DFT results

Within r2SCAN, YTaCo4Sn2 in I4_1/amd is found to have a unit cell volume (Z = 4) of 495.4 Å³ and a volume per atom of 15.48 Å³.